Computed values

* Sn$_4$RhLa$_2$ (Amm2): r²SCAN Drude plasma frequency 3.34 eV, Fermi-surface rms average of v$_F$ 4.68 ×10⁵ m/s, bulk resistivity × electron mean free path 22.0 ×10⁻¹⁶ Ω m², lowest plasma frequency ω$_p$ 2.10 eV, maximum plasma frequency 4.00 eV, ρ × λ (best axis) 15.1 ×10⁻¹⁶ Ω m²
* Zn$_6$RuNiSr$_2$ (R$\bar{3}$m): r²SCAN ε$_1$ at 633 nm 0.90, imaginary part of the dielectric function at 633 nm 14